Computed values

Ga3GePt2 [Pnma, #62]; r2SCAN; cell volume V (24 atoms): 423.1 Å³
Ag18N6O18PdSe5 [P1, #1]; r2SCAN; unit-cell volume (Z = 1): 704.2 Å³
TaMo [Cmmm]; r2SCAN; volume of the conventional unit cell: 66.74 Å³; number of atoms in the cell: 4
Ag3CaZn2 [Cmmm, #65]; r2SCAN; unit-cell volume (Z = 2): 229.4 Å³
CdHg3S4 [I-42m, #121]; PBEsol; unit cell volume: 404.8 Å³; number of atoms in the cell: 16
NiV [Pm-3m, #221]; MS-B86bl (remark: doubtful); unit cell volume: 24.80 Å³; number of formula units Z: 1; volume per atom: 12.40 Å³
Al8Ni3PtRu4 [I4/mmm, #139]; PBEsol; volume of the unit cell (32 atoms): 407.3 Å³
As2Br3Ca6I3 [P-4m2, #115]; PBEsol; cell volume V (14 atoms): 432.9 Å³; volume per atom: 30.92 Å³
NaCl-type BaPo; r²SCAN+D4; unit cell volume (8 atoms): 369.8 Å³
EuIIn2O4 [P4/mmm, #123]; PBEsol; unit cell volume: 136.1 Å³; number of formula units Z: 1
CuRbS3Zr [Cmcm, #63]; AM05; cell volume (Z = 4): 535.9 Å³
orthoferrite YbFeO3 [Pnma]; HSEsol; volume of the unit cell: 214.4 Å³; number of atoms in the cell: 20
K2SiTe3 [C2/m]; r²SCAN+rVV10; conventional cell volume: 903.6 Å³; number of formula units Z: 4; volume per atom: 37.65 Å³
Co4GaY [F-43m, #216]; PBEsol; unit cell volume: 316.5 Å³; number of formula units Z: 4
CaAgRuF6 [P42nm]; r2SCAN; unit-cell volume: 271.3 Å³; number of formula units Z: 2
C2PTi3 [P6_3/mmc, #194]; PET-MAD-S 1.6 (machine-learned potential); cell volume V (Z = 2): 140.8 Å³
Ge4La3Rh4 [Immm, #71]; r2SCAN; cell volume V (Z = 2): 451.4 Å³
LuThPd2 [Pmma]; r2SCAN; cell volume (8 atoms): 181.8 Å³
NiPdPt2Si4 [Pm, #6]; PET-OMAD-S (machine-learned potential); volume of the conventional unit cell (Z = 1): 112.5 Å³
AlNbNiRu [P4mm, #99]; AM05; unit cell volume: 55.00 Å³; number of atoms in the cell: 4; volume per atom: 13.75 Å³
AgO [P4_2/mmc, #131]; HSE06; unit cell volume: 58.42 Å³; number of atoms in the cell: 4; volume per atom: 14.60 Å³
Mo [I4/mmm]; CHGNet 0.3.0 (machine-learned potential); cell volume (2 atoms): 31.90 Å³; volume per atom: 15.95 Å³
KLiS2Zn [I-4m2, #119]; LDA; cell volume: 188.9 Å³; number of atoms in the cell: 10; volume per atom: 18.89 Å³
CNb [Amm2, #38]; HSE06; unit cell volume (4 atoms): 45.60 Å³; volume per atom: 11.40 Å³